Calculated properties

| Compound | Space group | Theory | Result |
|---|---|---|---|
| ThCr2Si2-type Co₂TlS₂ | - | GGA-PBE | unit cell volume 182.1 Å³; number of atoms in the cell 10; volume per atom 18.21 Å³ |
| CaBiO2Cl | P21/m | r²SCAN | unit cell volume 198.0 Å³; number of formula units Z 2 |
| Ba₂SrTi₃O₉ | Pmm2, No. 25 | GGA-PBE | unit cell volume 195.9 Å³; number of formula units Z 1; volume per atom 13.06 Å³ |
| dicalcium nitride | R3̄m, No. 166 | PBE+D3(BJ) | unit cell volume (hexagonal axes) 207.2 Å³; number of formula units Z 3 |
| Mo2CrRuN4 | P-3m1 | r2SCAN+rVV10 | unit cell volume (8 atoms) 75.54 Å³ |
| Zr₃Ti₂Si₃ | P6₃/mcm, No. 193 | r²SCAN | unit cell volume (16 atoms) 280.2 Å³; volume per atom 17.51 Å³ |
| gallium nitride | P6̄m2, No. 187 | PBE+D3(BJ) | unit cell volume (Z = 1) 20.36 Å³ |
| SrSm₃Si₄ | Cmcm, No. 63 | r²SCAN | unit cell volume (Z = 4) 769.6 Å³ |
| MgHg₂SeTe₂ | Immm, No. 71 | r²SCAN | unit cell volume (Z = 2) 318.5 Å³ |
| hexagonal GST124 | - | rev-vdW-DF2 | unit cell volume (hexagonal axes, Z = 3) 652.5 Å³ |
| PtPdSi | I4̄m2, No. 119 | GGA-PBEsol | unit cell volume 91.45 Å³; number of formula units Z 2 |
| ThHgSn4 | P4/mmm | r2SCAN+rVV10 | unit cell volume 317.3 Å³; number of formula units Z 2 |
| Pb2Hg2S3Se | R3m | GGA-PBEsol | unit cell volume (hexagonal axes, 24 atoms) 564.8 Å³ |
| W₂CuCS₂ | P3m1, No. 156 | TM | unit cell volume 84.69 Å³; number of atoms in the cell 6 |
| CsRbHfWB₂O₉ | Cc, No. 9 | r²SCAN | unit cell volume (Z = 4) 1113 Å³ |
| NiPtPd4Au2 | I4/mmm | r2SCAN+rVV10 | unit cell volume (Z = 2) 239.3 Å³ |
| Ag | Fm-3m | GGA-PBE | unit cell volume 71.30 Å³; number of atoms in the cell 4 |
| SnGe3Te4 | Pm | SevenNet-l3i5 (machine-learned potential) | unit cell volume 239.5 Å³; number of formula units Z 1; volume per atom 29.93 Å³ |
| Zr₂Ir₆Pt₇Al₅ | P4/mmm, No. 123 | r²SCAN | unit cell volume 295.4 Å³; number of atoms in the cell 20 |
| CaZn₂ | Imma, No. 74 | HSE06+D3 | unit cell volume (12 atoms) 241.7 Å³ |
| titanium dioxide(B) | - | Buckingham (force field) | unit cell volume (Z = 8) 286.5 Å³ |
| Mo₂Co₃Pt | P6̄m2, No. 187 | MACE-MPA-0 (machine-learned potential) | unit cell volume 79.13 Å³; number of formula units Z 1 |
| Nb₂TaMo₃W₃ | Cm, No. 8 | PET-OMat-S (machine-learned potential) | unit cell volume 299.5 Å³; number of formula units Z 2 |
| Mg₁₄ZrCu | Amm2, No. 38 | r²SCAN | unit cell volume (32 atoms) 689.3 Å³ |